Within MACE-MPA-0 (machine-learned potential), HfV5 (Cmmm) is found to have a unit-cell volume (12 atoms) of 178.8 Å³.
GeMg4O8Si (P3m1) was studied in rigid-ion Morse (force field), where its unit cell volume equals 155.3 Å³, its number of formula units Z equals 1 and its volume per atom equals 11.10 Å³.